Computed values

Within vdW-DF3-opt1, Tl replacing Ga in Hf₄ZnGa (P4/mcc) (1 in 4) (remark: doubtful: it includes the strain energy of another functional's geometry) is found to have a substitution energy of 1.9 eV. YBeF₅ (C2/c) was studied in r²SCAN, where its distance to the convex hull equals 71 meV per atom, its energy of cohesion equals 5.75 eV per atom and its calculated density equals 2.99 g cm⁻³. N replacing O in Ba₃(BO₃)P (P6₃/mmc) (in the growth that favours it most) was studied in r2SCAN with HSE06 band edges (remark: further charges may be stable), where its formation energy at the VBM for charge state 0 equals 1.42 eV and its formation energy at the VBM for charge state -1 equals 2.03 eV. V₂CrCoIr₂Al₂ (P4̄m2) was studied in r²SCAN, where its avg. Bader vol. (V) equals 9.4 Å^3, its avg. Bader vol. (Cr) equals 12.1 Å^3, its avg. Bader vol. (Co) equals 13.5 Å^3, its avg. Bader vol. (Ir) equals 25.1 Å^3 and its avg. Bader vol. (Al) equals 5.2 Å^3. Within r2SCAN+SOC, TiNiPtGa (I4̄m2) is found to have a m_L(Ni) with spins along the a direction of 0.022 μ_B. Within r²SCAN, YTi₂Ir₃ (P4/mmm) is found to have an optical absorption per unit volume of a small spherical particle in water between 400 and 700 nm of 9.7 μm²/μm³ and an optical absorption per unit volume of a small spherical particle in water between 700 and 1350 nm of 3.3 μm²/μm³. SnAs2Po4 (R-3m) was studied in r2SCAN+rVV10, where its As-site V_zz equals -0.75 ×10²¹ V/m², its η_Q(As) equals 0.00, its As quadrupolar coupling constant C_Q (absolute value) equals 5.65 MHz and its highest As NQR frequency equals 2.83 MHz. Within r²SCAN, Sr2Cu2TeO6Br2 (P21/c) (at 600 K) is found to have a lattice thermal conductivity along the a axis within a single 100 nm grain of 0.43 W m⁻¹ K⁻¹, a b-axis lattice thermal conductivity of a single 100 nm grain of 1.2 W m⁻¹ K⁻¹ and a κ_L along c in a single 100 nm grain of 0.78 W m⁻¹ K⁻¹. Within r2SCAN with HSE06 band edges, substitutional Ti in Ge (in the growth that favours it most) (remark: further charges may be stable) is found to have a formation energy at the VBM for charge state +2 of 3.61 eV, a formation energy at the VBM for charge state +1 of 3.41 eV, a formation energy at the VBM for charge state -1 of 3.63 eV, a formation energy at the VBM for charge state -2 of 4.50 eV and a formation energy at the VBM for charge state -3 of 5.70 eV. B2 VRu (Pm3̄m) was studied in r²SCAN, where its formation enthalpy equals -0.3 eV per atom. Ag₃Zn₆Ga₂ (C2/m) was studied in r²SCAN, where its Re ε_r at 633 nm wavelength equals -30 and its optical dielectric constant (imaginary part, 633 nm) equals 26. A Se vacancy defect in Ag₃NbSe₂S₂ (Cmm2) was studied in HSE, where its ε(0/-1) − E_v equals 2.25 eV and its E_c − ε(0/-1) equals 0.03 eV. SrPdGa₂Ge (Cmcm) was studied in r²SCAN, where its Ge-site V_zz equals -0.98 ×10²¹ V/m², its η_Q(Ge) equals 1, its Ge quadrupolar coupling constant C_Q (absolute value) equals 4.66 MHz and its highest Ge NQR frequency equals 0.709 MHz. LiAlSeS (Pmm2) was studied in r2SCAN+rVV10, where its average volume per atom equals 21 A^3/atom. Within r²SCAN, NaYMgWO6 (P21) is found to have a largest linear electro-optic coefficient of 2.30 pm/V, a largest EO figure of merit n³r of 18.1 pm/V and a maximum electro-optic figure of merit n³r/ε (ε along the field) of 1.02 pm/V. Within r²SCAN, HfZr₄Rh (C2/m) is found to have an ε_2 at 3 eV excluding the intraband (Drude) term of 16 and an ε_2 at 5 eV excluding the intraband (Drude) term of 10. LaFeGa₂ (Cmmm) was studied in r²SCAN, where its average Bader charge of La equals 1.47 e, its average Bader charge of Fe equals -0.20 e and its average Bader charge of Ga equals -0.64 e. Within GGA-PBEsol, CuAg3Zn2Si2S8 (P1) (+2% uniaxial strain along [010], other dimensions held) is found to have an electron band mass of 0.19 m_0. MnZn₄ (C2/m) was studied in r²SCAN, where its N(E_F) equals 0.31 per eV per atom. Within HSE, a pair made of a W vacancy defect and a W vacancy defect in 2H-WSe₂ is found to have a binding energy of the complex ((Vac_W-Vac_W)⁰ formed from Vac_W⁰ + Vac_W⁰, > 0 is attractive) of 2.63 eV and a binding energy of the complex ((Vac_W-Vac_W)⁻² formed from Vac_W⁻¹ + Vac_W⁻¹, > 0 is attractive) of 2.12 eV. A Sb vacancy defect in GaAlSb₂ (P4̄m2) was studied in r2SCAN+rVV10 with HSE06 band edges, where its free-to-bound emission linewidth at 300 K (hole capture in charge state -1) equals 0.30 eV. Rh(111) on Al₂O₃(0001) (corundum type) was studied in r2SCAN+rVV10, where its film–substrate separation equals 2.17 Å. Zr₃MoSi₂Ge₂ (Pmm2) was studied in r²SCAN, where its formation enthalpy equals -0.4 eV per atom. Within r²SCAN, V6Sn2C (P-62m) is found to have a largest spin magnetic moment in an atom-centered sphere of 1.10 μ_B. Within r2SCAN+U, BaCuHg2F8 (P-1) is found to have a calculated E_g^dir of 2.57 eV and a calculated SOC-corrected band gap of 2.41 eV. Within r2SCAN0, RbKNaAs (P6₃mc) (on the lattice of RbKNaSb) is found to have a calculated band gap of 1.2 eV. Within r²SCAN, HfNiSi (F4̄3m) (at 600 K) is found to have a median mean free path (MFP) of heat-conducting phonons of 200 nm, a median group velocity of heat-carrying phonons of 3.1 km s⁻¹ and a median relaxation time τ of the heat carriers of 61 ps. Within r2SCAN+SOC, electrons in Rb2BeF4 (Pnma) is found to have a S at carrier concentration 1e+18 cm⁻³ and T = 600 K of -496 μV/K, a S at carrier concentration 1e+19 cm⁻³ and T = 600 K of -300 μV/K and a S at carrier concentration 1e+20 cm⁻³ and T = 600 K of -126 μV/K. Within DD-RSH-CAM, S on Cl's site in Na6CdCl8 (Fm-3m) (site 24e at 0.24 0 0) (remark: further charges may be stable) is found to have an ε(+3/+2) − E_v of 1.87 eV, an E_c − ε(+3/+2) of 6.23 eV, an ε(+2/+1) − E_v of 2.41 eV, an E_c − ε(+2/+1) of 5.69 eV, an ε(+1/0) − E_v of 3.16 eV and an E_c − ε(+1/0) of 4.93 eV. Within r²SCAN, Mg₂Au₂Sb (P4/mbm) is found to have a N(E_F) of 0.32 per eV per atom. Within r2SCAN, against HSE06's band edges, W replacing Th in Th₂Se₅ (Pbcn) is found to have a donor transition level below the conduction band minimum of 1.30 eV, an E_A − E_V of 1.00 eV and a min(E_T − E_V, E_C − E_T) for the deepest defect level of 0.36 eV. As measured, unstrained CaO (Fm-3m) has a refractive index of 1.837 (single crystal, at 589 nm, 298 K). CaO (-3.6% biaxial strain in the (110) plane, other dimensions held) was studied in HSE06+BSE, where its E_b^exc of the direct-exciton ground state equals 0.432 eV, its energy of the lowest optically active exciton equals 5.105 eV and its BSE refractive index at 589 nm equals 2.011.